First-principles data

Within EAM (force field), Ni5Pb in R32 is found to have a volume of the conventional unit cell (hexagonal axes, Z = 3) of 263.1 Å³ and a volume per atom of 14.62 Å³.

Within DFT (PBEsol), ScZrZn2 in Fm-3m is found to have a unit cell volume (Z = 4) of 285.8 Å³ and a volume per atom of 17.86 Å³.

Li2YInO4 in I-4m2 was studied in r2SCAN meta-GGA, where its cell volume V (16 atoms) equals 187.2 Å³ and its volume per atom equals 11.70 Å³.

TiNb9 in P4/mmm was studied in SevenNet-l3i5 (machine-learned potential), where its volume of the conventional unit cell (Z = 1) equals 181.3 Å³ and its volume per atom equals 18.13 Å³.

Within r2SCAN meta-GGA, CsRbAu2Br2F4 in Cm (remark: doubtful: it relaxed to a cell whose proportions differ from the given one's by over 8%) is found to have a cell volume V of 546.2 Å³ and a number of formula units Z of 2.

YbNi2Si2 in I4/mmm was studied in r2SCAN meta-GGA, where its volume of the unit cell equals 146.6 Å³, its number of formula units Z equals 2 and its volume per atom equals 14.66 Å³.

Mg3Hf2ZrIr3Al3 in Imm2 was studied in PBE0, where its unit cell volume equals 391.3 Å³, its number of atoms in the cell equals 24 and its volume per atom equals 16.30 Å³.

Pb2SO5 in C2/m was studied in DFT (PBE), where its volume of the conventional unit cell (32 atoms) equals 528.8 Å³ and its volume per atom equals 16.53 Å³.

Ca3Ag3AsP2 in P-6 was studied in r2SCAN meta-GGA, where its unit cell volume equals 183.9 Å³, its number of formula units Z equals 1 and its volume per atom equals 20.44 Å³.

VRuIr6 in P4/mmm was studied in OFR2, where its conventional cell volume equals 110.9 Å³ and its number of formula units Z equals 1.

Within r2SCAN meta-GGA, Zn4Te3S in P-43m is found to have a volume of the conventional unit cell of 209.1 Å³, a number of formula units Z of 1 and a volume per atom of 26.14 Å³.

Within optB86b-vdW, Na2SrGeS4 in R3c is found to have a volume of the conventional unit cell (hexagonal axes, 144 atoms) of 3321 Å³.

Within r2SCAN meta-GGA, NpRh3 in Pm-3m is found to have a conventional cell volume (Z = 1) of 64.96 Å³.

Within DFT (PBEsol), titanite-type CaGe2O5 in C2/c is found to have a volume of the unit cell (32 atoms) of 365.6 Å³.

LaYO2Te in I4mm was studied in r2SCAN meta-GGA, where its cell volume (10 atoms) equals 208.1 Å³.

Y10Si3Se7 in C2/m was studied in r2SCAN meta-GGA, where its volume of the conventional unit cell equals 976.0 Å³ and its number of atoms in the cell equals 40.

PdAl in P213 was studied in r²SCAN+rVV10, where its cell volume (Z = 4) equals 114.2 Å³ and its volume per atom equals 14.27 Å³.

Within r²SCAN+rVV10, BaFeTe3 in Aea2 is found to have a unit cell volume (Z = 4) of 652.8 Å³.

Within r2SCAN meta-GGA, wurtzite MgTe in P63mc is found to have a cell volume (4 atoms) of 134.9 Å³.

Mo3C2Si in P63/mmc was studied in r2SCAN meta-GGA, where its volume of the unit cell (12 atoms) equals 143.5 Å³.

B2Al3N5 in R3m was studied in PET-OMat-S (machine-learned potential), where its volume of the unit cell (hexagonal axes) equals 264.4 Å³ and its number of formula units Z equals 3.

Within HSE12, Fr2RbBiH6 in Fm-3m is found to have a volume of the unit cell of 990.8 Å³ and a number of formula units Z of 4.

Within r²SCAN+D4, YO(NO3) in Pmmn is found to have a unit cell volume (Z = 2) of 138.2 Å³.

Within r2SCAN meta-GGA, LuScNb2O8 in I-4m2 is found to have a unit cell volume (24 atoms) of 324.0 Å³ and a volume per atom of 13.50 Å³.

Within r²SCAN+rVV10, BiF3 in Imm2 is found to have a conventional cell volume of 112.0 Å³ and a number of formula units Z of 2.

CaCo2Ge2 in I4/mmm was studied in DFT (PBE), where its cell volume V (10 atoms) equals 162.8 Å³ and its volume per atom equals 16.28 Å³.

Within PET-MAD-S 1.6 (machine-learned potential), ordered Mg0.75Cd0.25Te in P-43m is found to have a volume of the unit cell of 272.5 Å³ and a number of atoms in the cell of 8.

KNaS in P4/nmm was studied in r2SCAN meta-GGA, where its volume of the conventional unit cell equals 154.6 Å³ and its number of formula units Z equals 2.

Within r²SCAN+D3(BJ), In2GaTe2S in P4mm is found to have a cell volume V of 171.0 Å³ and a number of atoms in the cell of 6.

CoGe(BO3)2 in R-3 was studied in PBE+U, where its unit cell volume (hexagonal axes, Z = 3) equals 272.7 Å³.

Within r²SCAN+D4, CrP4 in C2/c is found to have a unit cell volume of 305.2 Å³ and a number of atoms in the cell of 20.

Li9Ti20N30 in C2 was studied in r2SCAN meta-GGA, where its unit cell volume (Z = 2) equals 1119 Å³.